Simulation summary

## Si22.6Al19.2O26.8N31.4 glass
DFT (r2SCAN) results
remark: a learned potential made the glass
zero-frequency dielectric constant: 8.07

## Te-Ge-As glass (27 at.% Ge and 20 at.% As, balance Te)
DFT (r2SCAN) results
remark: a learned potential made the glass
zero-frequency dielectric constant: 25.352